monoclinic KMn2O4 [P21, no. 4] was studied in r2SCAN+U, where its unit cell volume equals 247.8 Å³, its number of formula units Z equals 2 and its volume per atom equals 17.70 Å³.
hexagonal Ca3FeN3 [P63/m, no. 176] was studied in r2SCAN, where its unit cell volume (Z = 2) equals 220.8 Å³ and its volume per atom equals 15.77 Å³.
A15 Nb3In was studied in PBEsol, where its unit cell volume equals 145.1 Å³ and its number of formula units Z equals 2.
Within MS2, cubic lanthanum hexaboride [Pm-3m, no. 221] is found to have a unit cell volume (7 atoms) of 70.63 Å³.
Within MS-PBEl, hexagonal ordered Ti0.5Zr0.5N [P-6m2, no. 187] is found to have a unit cell volume (4 atoms) of 43.50 Å³ and a volume per atom of 10.87 Å³.
Within r2SCAN, orthorhombic ScCoSi [Pnma, no. 62] is found to have a unit cell volume (12 atoms) of 174.1 Å³.
monoclinic Ag3InGa2S6 [C2/m, no. 12] was studied in PBEsol (remark: doubtful: it relaxed to a cell whose proportions differ from the given one's by over 8%), where its unit cell volume equals 506.9 Å³, its number of atoms in the cell equals 24 and its volume per atom equals 21.12 Å³.
Within LDA, hexagonal YRu [P63/mmc, no. 194] is found to have a unit cell volume of 87.18 Å³ and a number of atoms in the cell of 4.
alpha-trisilicon tetranitride was studied in PET-MAD-S 1.6 (machine-learned potential), where its unit cell volume (Z = 4) equals 292.1 Å³ and its volume per atom equals 10.43 Å³.
Within r2SCAN, monoclinic ZnAlAsS [Cc, no. 9] is found to have a unit cell volume of 338.6 Å³, a number of atoms in the cell of 16 and a volume per atom of 21.16 Å³.
beta-GaSe [P63/mmc] was studied in PBE+D3(BJ), where its unit cell volume (8 atoms) equals 196.2 Å³.
rhombohedral Li3Th(CN2)3(N3) [R-3m, no. 166] was studied in r2SCAN, where its unit cell volume (hexagonal axes) equals 610.1 Å³ and its number of atoms in the cell equals 48.